{"formula": "TaReS2Se2", "sg": "P-6m2", "xc": "rev-vdW-DF2", "volume of the conventional unit cell [Å³]": 119.6, "number of formula units Z": 1, "volume per atom [Å³]": 19.93}
{"formula": "InS", "sg": "P-6m2", "xc": "PBEsol+D3(BJ)", "volume of the conventional unit cell [Å³]": 195.4, "number of atoms in the cell": 8, "volume per atom [Å³]": 24.42}
{"formula": "NaYF2I2", "sg": "R3m", "xc": "SevenNet-l3i5+D3(BJ) (machine-learned potential)", "volume of the conventional unit cell (hexagonal axes, Z = 3) [Å³]": 457.6}
{"formula": "Mg2Ir3P", "sg": "R-3m", "xc": "DFT-r2SCAN", "volume of the conventional unit cell (hexagonal axes, Z = 3) [Å³]": 273.4, "volume per atom [Å³]": 15.19}
{"formula": "intermetallic TiGa2", "sg": "I4/mmm", "xc": "DFT-r2SCAN", "volume of the conventional unit cell (Z = 2) [Å³]": 95.87}
{"formula": "zirconium molybdenum nitride ZrMoN2", "sg": "P-6m2", "xc": "PET-OMat-S (machine-learned potential)", "volume of the conventional unit cell (4 atoms) [Å³]": 44.52}
{"formula": "cadmium silver titanium sulfide CdAg2TiS4", "sg": "I-4", "xc": "DFT-r2SCAN", "volume of the conventional unit cell [Å³]": 373.4, "number of formula units Z": 2}
{"formula": "2H-copper(I) aluminate", "xc": "r²SCAN+U", "volume of the conventional unit cell (Z = 2) [Å³]": 79.44, "volume per atom [Å³]": 9.930}